Calculated properties

Calculations on PI3 (phosphorus triiodide) (#2) with rVV10 yield a volume of the unit cell (Z = 2) of 335.0 Å³.